Calculations on the hydrogen interstitial (H_{i}) in Cu3POSe3 (Cm) (under the most favorable growth conditions for the defect) with r2SCAN with HSE06 band edges yield a formation energy with Fermi level in mid gap of 1.56 eV.